Computed values

Formula	Space group	Theory	Volume of the unit cell (Z = 2) [Å³]
Ba2SrGe2	Immm	r²SCAN	354.4